At the r²SCAN level, ordered CuSe0.5S0.5 (space group P-4m2) shows a d_NN(Cu–S) of 2.23 Å and a d_NN(Cu–Se) of 2.36 Å.
At the r²SCAN level, anti-bixbyite magnesium nitride shows a d_NN(Mg–N) of 2.08 Å.
At the r²SCAN level, Hf2GaGe3 (space group Amm2) shows a nearest-neighbour spacing d(Ge–Ge) of 2.64 Å, a d_NN(Ga–Ge) of 2.67 Å and a d_NN(Hf–Ge) of 2.73 Å.
At the r²SCAN level, TlCuMnTeSe2 (space group P21/m) shows a d_NN(Cu–Se) of 2.43 Å, a d_NN(Mn–Se) of 2.53 Å, a d_NN(Cu–Te) of 2.62 Å and a d_NN(Tl–Se) of 3.24 Å.
At the r2SCAN+rVV10 level, PbCl3F4 (space group P-1) shows a d_NN(Pb–F) of 1.98 Å and a nearest-neighbour spacing d(Cl–Cl) of 2.00 Å.
At the r²SCAN level, chromium(III) selenide (space group P-1) shows a d_NN(Cr–Se) of 2.43 Å.
According to r²SCAN, TiVSi2As2 (space group P4mm) has a nearest-neighbour spacing d(Si–Si) of 2.42 Å, a d_NN(V–Si) of 2.56 Å, a d_NN(V–As) of 2.61 Å and a d_NN(Ti–As) of 2.63 Å.
According to r2SCAN+rVV10, KAgCmTe3 (space group Cmcm) has a d_NN(Ag–Te) of 2.77 Å, a minimum Cm–Te interatomic distance of 3.11 Å and a d_NN(K–Te) of 3.51 Å.
According to r²SCAN, Sr2PdCu2 (space group C2/m) has a nearest-neighbour spacing d(Cu–Cu) of 2.39 Å, a d_NN(Pd–Cu) of 2.55 Å and a d_NN(Sr–Cu) of 3.10 Å.
According to r²SCAN, SrGeIrO5 (space group C2/c) has a d_NN(Ge–O) of 1.75 Å, a d_NN(Ir–O) of 1.91 Å and a d_NN(Sr–O) of 2.48 Å.
According to r2SCAN+rVV10, Tl3USb3S8 (space group R-3m) has a d_NN(U–S) of 2.72 Å, a d_NN(Sb–S) of 2.75 Å and a d_NN(Tl–S) of 3.16 Å.
According to r²SCAN, ordered LaPd2Ga1.5Al0.5 (space group P-4m2) has a d_NN(Pd–Ga) of 2.51 Å, a d_NN(Pd–Al) of 2.56 Å and a d_NN(La–Pd) of 3.34 Å.
According to r²SCAN, La2Mg2Al15 (space group R-3m) has a nearest-neighbour spacing d(Al–Al) of 2.71 Å, a nearest-neighbour spacing d(Mg–Mg) of 2.83 Å and a d_NN(La–Al) of 3.31 Å.
According to r²SCAN, Sr3IrGa3 (space group C2/m) has a d_NN(Ir–Ga) of 2.51 Å, a nearest-neighbour spacing d(Ga–Ga) of 2.71 Å and a d_NN(Sr–Ga) of 3.22 Å.
At the r²SCAN level, MgZrNi10 (space group Pmmm) shows a nearest-neighbour spacing d(Ni–Ni) of 2.33 Å, a d_NN(Mg–Ni) of 2.69 Å and a d_NN(Zr–Ni) of 2.71 Å.
At the r²SCAN level, ordered Ba0.5Sr0.5 (space group Cmmm) shows a nearest-neighbour spacing d(Ba–Ba) of 4.27 Å and a nearest-neighbour spacing d(Sr–Sr) of 4.27 Å.